Calculated properties

crystal & space group & case & functional & result \\
\hline
monoclinic SnGeSi & C2/m, monoclinic & -2.4% biaxial strain parallel to (100), zero out-of-plane strain & GFN1-xTB (tight binding) & energy relative to the unstrained cell 15.73 meV/atom; mean in-plane stress, positive in tension -4.212 GPa \\
NbAs & I41md & -2.4% biaxial strain in the (100) plane & r2SCAN & energy relative to the unstrained cell 16.77 meV/atom; mean in-plane stress, positive in tension -6.390 GPa \\
NbTe4 & P4/mcc & +1.5% biaxial strain in the (100) plane & PBEsol & energy relative to the unstrained cell 2.683 meV/atom; mean in-plane stress, positive in tension 1.166 GPa \\
Ca4Bi2O & I4/mmm & +1.5% shear strain between [100] and [001] & LDA & energy relative to the unstrained cell 0.446 meV/atom; shear stress 0.382 GPa \\
hexagonal HfZr$_2$ & P6/mmm, hexagonal & -1.5% biaxial strain parallel to (0001), zero out-of-plane strain & SevenNet-l3i5 (machine-learned potential) & energy relative to the unstrained cell 9.029 meV/atom; mean in-plane stress, positive in tension -4.331 GPa \\
orthorhombic B$_2$NP & Pmc2$_1$, orthorhombic & (100) in-plane biaxial strain of -3.6% & GAM & energy relative to the unstrained cell 47.01 meV/atom; mean in-plane stress, positive in tension -24.95 GPa \\
tetragonal TaAsO$_5$ & P4/nmm, tetragonal & -2.4% uniaxial strain parallel to [110] & r2SCAN & energy relative to the unstrained cell 3.667 meV/atom; uniaxial stress, positive in tension -3.771 GPa \\
half-Heusler TiIrAs & F$\bar{4}$3m, cubic & (001) in-plane biaxial strain of -1% & PET-OMAD-S+D3(BJ) (machine-learned potential) & energy relative to the unstrained cell 1.697 meV/atom; mean in-plane stress, positive in tension -1.703 GPa \\